DFT results

Task: estimate the PET-OMAD-S (machine-learned potential) result for rocksalt LaTe [Fm-3m].
Answer: formation energy -1.42 eV/atom
As measured, LaTe (Fm-3m) has a formation enthalpy of -279.2 kJ/mol (298 K, Knudsen effusion mass spectrometry).